r²SCAN predicts that SrAlSiN3 [P21] has an electron Frohlich coupling of 1.71, an electron polaron binding of 124 meV, an electron polaron mass of 1.0 m_e, a hole Frohlich coupling of 2.12, a hole polaron binding of 156 meV and a hole polaron mass of 1.7 m_e.
r2SCAN+SOC gives AlCuMg14O16 [Pmmm, No. 47] a r2SCAN gap with the coupling of 1.23 eV.